Simulation summary

Within r2SCAN, ScBN2 in P3m1 is found to have a unit cell volume (Z = 4) of 158.5 Å³. Within MACE-MPA-0 (machine-learned potential), TaNiCu in P-6m2, No. 187 is found to have a cell volume V (Z = 1) of 40.76 Å³.